Calculated properties

Crystal  Symmetry  Functional  Result
SrPtGe3  Fmm2, #42  r²SCAN  volume of the conventional unit cell 412.2 Å³; number of atoms in the cell 20
GaB4P4Sb  I-4, #82  r²SCAN  unit cell volume 285.1 Å³; number of atoms in the cell 20